Simulation summary

| Compound | Space group | System | Method | Remark | Result |
|---|---|---|---|---|---|
| CaRh3Sb2 | C2/m | - | r²SCAN | - | computed bandgap 0.0 eV |
| La6AsP3Se2 | C2/m | - | r2SCAN+rVV10 | - | hyperbolic window width 0.00 eV; average imaginary part of the interband relative permittivity (800–2500 nm) 0.75 |
| ordered LaCoSn0.5Si0.5 | P4mm | - | PBEsol | doubtful: it relaxed to a cell whose proportions differ from the given one's by over 8% | density of states N(E) averaged over approximately EF ± 0.2 eV 0.597 states/eV per atom; spin polarization around the Fermi energy 22.46 %; Hill-averaged shear modulus GH 29.30 GPa; Young's modulus (Voigt–Reuss–Hill average) 76.84 GPa; C11 131.3 GPa; C12 44.54 GPa |
| cotunnite-type calcium difluoride | - | - | r²SCAN | - | vib. free energy (50 K) 47 meV atom⁻¹; vib. free energy (100 K) 46 meV atom⁻¹; vib. free energy (200 K) 35 meV atom⁻¹; vib. free energy (298 K) 15 meV atom⁻¹; vib. free energy (600 K) -87 meV atom⁻¹; vib. free energy (1000 K) -279 meV atom⁻¹ |
| CrFeIr2 | P2/m | 2/2 superlattice | PBEsol | - | spin polarization around the Fermi energy 10.74 % |
| MgRh6As4 | P-6m2 | (10-11) surface, ending in half a plane of Rh over Mg | r²SCAN | - | WF 4.0 eV |
| La3S4 | Cmmm | - | r²SCAN | - | net magnetic moment μ 0.0 μB/atom |
| Na5VO5 | Pbcm | - | HSE06 | - | computed bandgap 3.7 eV |
| Y3Mg3CuGaAl | P-6 | - | r²SCAN | - | Vzz(Cu) 0.45 ×10²¹ V/m²; EFG asymmetry parameter η at the Cu site 0.00; absolute value of the nuclear quadrupole coupling constant of copper 2.41 MHz; highest NQR transition frequency for Cu 1.20 MHz; Vzz(Ga) -6.13 ×10²¹ V/m²; EFG asymmetry parameter η at the Ga site 0.00 |
| ordered RuOI1.5Br0.5 | C2 | - | vdW-DF-cx | doubtful | density of states N(E) averaged over approximately EF ± 0.2 eV 0.501 states/eV per atom |
| K3Y3USe8 | R-3m | - | HSE06 | - | computed Eg (direct) 2.62 eV |
| Ga2Te5 | C2/m | - | HSE06+D3(BJ) | - | E_form -0.3 eV per atom |
| I4/mcm RbN3(100) covered by Pmc2_1 AlGaN2(110) [wurtzite (10-10)] | - | - | r2SCAN+rVV10 with HSE06 band edges | - | valence band offset of AlGaN2 with respect to RbN3 1.24 eV; conduction band offset of AlGaN2 with respect to RbN3 0.07 eV |
| ErZnAsO | P4/nmm | free holes | HSE06 | - | S at carrier concentration 1e+18 cm⁻³ and T = 600 K 685 uV/K; S at carrier concentration 1e+19 cm⁻³ and T = 600 K 487 uV/K; S at carrier concentration 1e+20 cm⁻³ and T = 600 K 290 uV/K; S at carrier concentration 1e+21 cm⁻³ and T = 600 K 106 uV/K |
| MnP-type molybdenum monoarsenide | Pnma | (011) surface | r²SCAN | - | WF 4.8 eV |
| Ti2FeAl3 | P63/mmc | - | r²SCAN | - | E_form -0.4 eV per atom |